Calculated properties

Cu2Ag3Au4 (C2/m) was studied in r2SCAN, where its average Bader volume of Cu equals 12.1 Å3, its average Bader volume of Ag equals 15.5 Å3 and its average Bader volume of Au equals 18.7 Å3. Sc5GeTe5 (C2/m) was studied in r2SCAN+rVV10, where its average Bader volume of Sc equals 11.9 Å3, its average Bader volume of Ge equals 33.3 Å3 and its average Bader volume of Te equals 39.1 Å3. Within r2SCAN+rVV10, triclinic C26H36Al2Cl6N2 (P-1, no. 2) is found to have an average Bader volume of N of 12.2 Å3, an average Bader volume of H of 6.7 Å3, an average Bader volume of Al of 4.4 Å3, an average Bader volume of C of 9.4 Å3 and an average Bader volume of Cl of 34.8 Å3. Within r2SCAN, tetragonal Co3PdPt12 (P4/mmm, no. 123) is found to have an average Bader volume of Co of 9.7 Å3, an average Bader volume of Pd of 13.6 Å3 and an average Bader volume of Pt of 16.0 Å3. tetragonal BaIr2GaGe (I4mm, no. 107) was studied in r2SCAN, where its average Bader volume of Ba equals 24.8 Å3, its average Bader volume of Ir equals 22.4 Å3, its average Bader volume of Ga equals 16.6 Å3 and its average Bader volume of Ge equals 18.1 Å3. Within r2SCAN+rVV10, C11H15N3O3 (P21) is found to have an average Bader volume of C of 9.1 Å3, an average Bader volume of H of 6.1 Å3, an average Bader volume of O of 16.6 Å3 and an average Bader volume of N of 10.0 Å3. orthorhombic Li4CrO4 (Cmcm, no. 63) was studied in r2SCAN+U, where its average Bader volume of Li equals 3.0 Å3, its average Bader volume of Cr equals 8.3 Å3 and its average Bader volume of O equals 16.5 Å3. Within r2SCAN, Ca3PdZn8 (R-3m) is found to have an average Bader volume of Ca of 14.1 Å3, an average Bader volume of Pd of 24.5 Å3 and an average Bader volume of Zn of 18.8 Å3. tetragonal Ho5Ir4Si10 (P4/mbm, no. 127) was studied in r2SCAN, where its average Bader volume of Ho equals 15.2 Å3, its average Bader volume of Ir equals 23.7 Å3 and its average Bader volume of Si equals 16.3 Å3. rhombohedral Y3Pd8In (R3m, no. 160) was studied in r2SCAN, where its average Bader volume of Y equals 15.4 Å3, its average Bader volume of Pd equals 19.3 Å3 and its average Bader volume of In equals 20.6 Å3. Within r2SCAN, monoclinic HfNi11P (C2/m, no. 12) is found to have an average Bader volume of Hf of 12.9 Å3, an average Bader volume of Ni of 11.0 Å3 and an average Bader volume of P of 12.5 Å3. Within r2SCAN+rVV10, K2GeAs2 (Ibam) is found to have an average Bader volume of K of 23.5 Å3, an average Bader volume of Ge of 18.1 Å3 and an average Bader volume of As of 42.9 Å3. Within r2SCAN, PbPdP2O7 (Pnma) is found to have an average Bader volume of Pb of 21.9 Å3, an average Bader volume of Pd of 15.9 Å3, an average Bader volume of P of 2.8 Å3 and an average Bader volume of O of 15.1 Å3. Within r2SCAN, orthorhombic TiPdCu (Pnma, no. 62) is found to have an average Bader volume of Ti of 9.8 Å3, an average Bader volume of Pd of 18.8 Å3 and an average Bader volume of Cu of 14.1 Å3. Cs3Rb4KCl8 (R-3m) was studied in r2SCAN+rVV10, where its average Bader volume of Cs equals 38.8 Å3, its average Bader volume of Rb equals 29.1 Å3, its average Bader volume of K equals 23.7 Å3 and its average Bader volume of Cl equals 39.9 Å3. TlAg2AsS4 (I222) was studied in r2SCAN, where its average Bader volume of Tl equals 28.7 Å3, its average Bader volume of Ag equals 21.6 Å3, its average Bader volume of As equals 14.3 Å3 and its average Bader volume of S equals 26.2 Å3. SrCaSn3 (Cmcm) was studied in r2SCAN, where its average Bader volume of Sr equals 22.5 Å3, its average Bader volume of Ca equals 16.1 Å3 and its average Bader volume of Sn equals 41.3 Å3. rhombohedral Bi2MnPdO6 (R3, no. 146) was studied in r2SCAN+U, where its average Bader volume of Bi equals 18.1 Å3, its average Bader volume of Mn equals 8.6 Å3, its average Bader volume of Pd equals 11.4 Å3 and its average Bader volume of O equals 12.2 Å3. Nb4C2BiAs (P-6m2) was studied in r2SCAN, where its average Bader volume of Nb equals 13.2 Å3, its average Bader volume of C equals 12.2 Å3, its average Bader volume of Bi equals 26.5 Å3 and its average Bader volume of As equals 20.5 Å3. Within r2SCAN+rVV10, triclinic C9H10NO12Tb (P-1, no. 2) is found to have an average Bader volume of N of 12.2 Å3, an average Bader volume of H of 2.2 Å3, an average Bader volume of Tb of 13.2 Å3, an average Bader volume of C of 7.1 Å3 and an average Bader volume of O of 16.8 Å3. RbPt4O8 (R-3m) was studied in r2SCAN, where its average Bader volume of Rb equals 27.1 Å3, its average Bader volume of Pt equals 14.4 Å3 and its average Bader volume of O equals 13.1 Å3. Within r2SCAN+rVV10, monoclinic C9H14O6 (P2_1, no. 4) is found to have an average Bader volume of C of 6.6 Å3, an average Bader volume of H of 4.8 Å3 and an average Bader volume of O of 15.7 Å3. Within r2SCAN, Mg2Ir5Si3 (Cmc21) is found to have an average Bader volume of Mg of 5.1 Å3, an average Bader volume of Ir of 21.2 Å3 and an average Bader volume of Si of 9.3 Å3. monoclinic Hf3NiPd3As4 (Pm, no. 6) was studied in r2SCAN, where its average Bader volume of Hf equals 13.7 Å3, its average Bader volume of Ni equals 13.4 Å3, its average Bader volume of Pd equals 17.8 Å3 and its average Bader volume of As equals 20.8 Å3.